ZnAu5Ag4 [P4/mmm] | r2SCAN | mean interband ε″ (800–2500 nm): 18
Ga2CuPd [P4/mmm] | r2SCAN | mean interband ε″ (800–2500 nm): 36
AlNiY [P-62m] | r2SCAN | mean interband ε″ (800–2500 nm): 29
Ga2IrLa [P21/m] | r2SCAN | mean interband ε″ (800–2500 nm): 37
IrLaSi2 [R-3m] | r2SCAN | mean interband ε″ (800–2500 nm): 32
SnY6As2S3 [C2/m] | r2SCAN | mean interband ε″ (800–2500 nm): 6.4
NbCuGeSi [P4/nmm] | r2SCAN | mean interband ε″ (800–2500 nm): 24
La2Ru3Ge5 [Ibam] | r2SCAN | mean interband ε″ (800–2500 nm): 29
Gd2CI [P63/mmc] | r2SCAN | mean interband ε″ (800–2500 nm): 11
CuIrRhBa [R3m] | r2SCAN | mean interband ε″ (800–2500 nm): 17
Ba2Cu3AuSb4 [P-4m2] | r2SCAN | mean interband ε″ (800–2500 nm): 17
YZrSi2 [Amm2] | r2SCAN | mean interband ε″ (800–2500 nm): 23